compound	space group	system	functional	result	lab value
CaAl<sub>12</sub>O<sub>19</sub> (CA6)	P6<sub>3</sub>mc	-	DFT-r2SCAN	electronic permittivity 3.08; ionic permittivity 12.3; refractive index 1.75; birefringence 0.005; reflectance below the gap 0.075; electronic polarisability 28.6 Å³ per formula unit	CaAl12O19 (P63/mmc): refractive index = 1.7 (single crystal, approximate, 1-2% Nd)
(1 1 0) Sr<sub>2</sub>MnTe<sub>2</sub>F<sub>2</sub> surface	P-4m2	Sr<sub>2</sub>Te<sub>2</sub>-terminated, with MnF<sub>2</sub> beneath, from the bulk band edges	DFT-HSE06	surface ionization energy 5.09 eV	-
ZrRu4Si3	P4/mmm	-	DFT (LDA)	energy of formation -0.71 eV per atom	-
Sc<sub>2</sub>GeTe<sub>4</sub>	C2/m	temperature: 300	DFT-HSE06	lattice thermal conductivity in its best direction at 300 K by the Boltzmann equation in HSE06 1.45 W/(m K); mean lattice thermal conductivity with one isotope of each element at 300 K by the Boltzmann equation in HSE06 1.08 W/(m K); share of the heat-carrying phonons' scattering that is by four-phonon collisions at 300 K by the Boltzmann equation in HSE06 17.3 %; free path beyond which half of the heat is carried at 300 K by the Boltzmann equation in HSE06 11.7 nm; lattice thermal conductivity along a at 300 K by the Boltzmann equation in HSE06 0.77 W/(m K); lattice thermal conductivity along b at 300 K by the Boltzmann equation in HSE06 1.45 W/(m K)	-